CaCdIn4Sn2 (P4/mmm); r2SCAN meta-GGA; density: 6.72 g/cm³; energy above competing phases: 122 meV/atom; cohesive energy: 2.51 eV/atom; states at Fermi level: 0.51 per eV per atom
Fe2Co2RhIr3 (P4mm); r2SCAN meta-GGA; density: 14.75 g/cm³; energy above competing phases: 53 meV/atom; cohesive energy: 5.77 eV/atom; states at Fermi level: 0.71 per eV per atom
OH3F (R3m, No. 160); DFT (PBE); density: 1.33 g/cm³; energy above competing phases: -15 meV/atom; cohesive energy: 3.52 eV/atom
ThGa3N (P4/nmm, No. 129); r2SCAN meta-GGA; density: 7.61 g/cm³; energy above competing phases: 29 meV/atom; cohesive energy: 4.58 eV/atom; states at Fermi level: 0.37 per eV per atom
AgAl3 (Cmmm, No. 65); DFT (PBEsol); density: 4.813 g/cm³; mean distance to the nearest neighbour: 2.827 Å; lattice constant a: 5.653 Å; lattice constant b: 8.059 Å; lattice constant c: 2.860 Å; mean distance from the Ag site to its 12 nearest neighbours: 2.845 Å
Cs2MnCl4F2 (I4/mmm, No. 139); r²SCAN+U+rVV10; density: 3.51 g/cm³; energy above competing phases: 31 meV/atom
CaGeF6 (R-3, No. 148); r2SCAN meta-GGA; density: 3.28 g/cm³; cohesive energy: 4.71 eV/atom
Tl2SeO3 (P-3m1, No. 164); r²SCAN+rVV10; density: 7.32 g/cm³; energy above competing phases: 42 meV/atom; cohesive energy: 3.55 eV/atom
NaNbO3 (Pnma, No. 62); r2SCAN meta-GGA; density: 4.58 g/cm³; energy above competing phases: 8 meV/atom; cohesive energy: 5.94 eV/atom; vs experimental value: NaNbO3 (orthorhombic, Pbcm): density = 4.55 g/cm³
AcMgSi (I4/mmm, No. 139); r2SCAN meta-GGA; density: 5.74 g/cm³; energy above competing phases: 28 meV/atom; cohesive energy: 3.79 eV/atom; states at Fermi level: 0.27 per eV per atom
Eu2Pd2In (C2/c, No. 15); r2SCAN meta-GGA; density: 8.69 g/cm³; energy above competing phases: -16 meV/atom; cohesive energy: 3.76 eV/atom; states at Fermi level: 0.65 per eV per atom
TiNbB4 (P6/mmm, No. 191); r2SCAN meta-GGA; density: 5.75 g/cm³; energy above competing phases: -4 meV/atom; cohesive energy: 6.93 eV/atom; states at Fermi level: 0.23 per eV per atom
Ho2TeS2 (Immm); r²SCAN+rVV10; density: 5.93 g/cm³; energy above competing phases: 11 meV/atom
Ca3BiN (P63/mmc, No. 194), no spin; DFT (PBE); density: 4.49 g/cm³; cohesive energy: 3.69 eV/atom
Tl2Ge2Se5 (C2/c, No. 15); r²SCAN+rVV10; density: 6.06 g/cm³; energy above competing phases: -15 meV/atom; cohesive energy: 3.33 eV/atom; vs experimental value: density = 6 g/cm³ (Tl4Ge4S10 type, X-ray density, X-ray diffraction)
CsVTeO6 (Imma, No. 74); r2SCAN meta-GGA; density: 5.36 g/cm³; cohesive energy: 4.60 eV/atom
K3I2 (P-3m1, No. 164); DFT (PBE); density: 2.28 g/cm³; energy above competing phases: 43 meV/atom; cohesive energy: 2.21 eV/atom; states at Fermi level: 0.21 per eV per atom
Ti2B2C (P63/mmc, No. 194); DFT (PBEsol); density: 4.77 g/cm³; states at Fermi level: 0.10 per eV per atom
Na3LuSb2F12 (P3, No. 143); r2SCAN meta-GGA; density: 5.14 g/cm³; energy above competing phases: 42 meV/atom; cohesive energy: 4.36 eV/atom
TaIrB (Pmma, No. 51); DFT (PBE); density: 16.88 g/cm³; energy above competing phases: 93 meV/atom; cohesive energy: 7.87 eV/atom; states at Fermi level: 0.37 per eV per atom
Cu2SnS3 (Imm2, No. 44); r²SCAN+rVV10; density: 4.80 g/cm³; energy above competing phases: 21 meV/atom; cohesive energy: 3.92 eV/atom; vs experimental value: Cu2SnS3 (cubic, F-43m): density = 4.69 g/cm³ (X-ray density)
Cs3Sb2Cl9 (R3m, No. 160); r²SCAN+rVV10; density: 3.63 g/cm³; energy above competing phases: 11 meV/atom; cohesive energy: 3.12 eV/atom
SrSnP2Se6 (Pc, No. 7); r²SCAN+rVV10; density: 4.69 g/cm³; energy above competing phases: 7 meV/atom; cohesive energy: 3.59 eV/atom
Na3Ni3PtO8 (C2/m, No. 12); r²SCAN+U; density: 5.81 g/cm³; energy above competing phases: 12 meV/atom
LaYAl2O6 (C2/c, No. 15), no spin; DFT (PBE); density: 4.58 g/cm³; cohesive energy: 6.68 eV/atom
KAgBr2 (P4/mmm, No. 123); r2SCAN meta-GGA; density: 4.33 g/cm³; energy above competing phases: 93 meV/atom
TaGeC2 (R3m, No. 160); DFT (PBEsol); density: 8.816 g/cm³; mean distance to the nearest neighbour: 2.020 Å; lattice constant a: 3.266 Å; lattice constant c: 16.98 Å; mean distance from the Ge site to its 4 nearest neighbours: 2.011 Å
Cs2ScGaBr6 (Fm-3m, No. 225); r²SCAN+rVV10; density: 4.10 g/cm³; energy above competing phases: 56 meV/atom; cohesive energy: 3.52 eV/atom
Nb4NiSi (P4/mcc, No. 124); r2SCAN meta-GGA; density: 7.96 g/cm³; cohesive energy: 6.24 eV/atom; states at Fermi level: 0.86 per eV per atom
Eu(OH)2 (Pnma, No. 62); DFT (PBE); density: 5.18 g/cm³; energy above competing phases: -10 meV/atom; cohesive energy: 4.32 eV/atom; states at Fermi level: 0.34 per eV per atom
NaMnH3 (R-3m, No. 166); r²SCAN+rVV10; density: 2.73 g/cm³; energy above competing phases: -25 meV/atom; cohesive energy: 2.51 eV/atom; states at Fermi level: 0.11 per eV per atom
Zr2Se5S (Pm, No. 6); r²SCAN+rVV10; density: 5.40 g/cm³; energy above competing phases: 8 meV/atom; cohesive energy: 4.85 eV/atom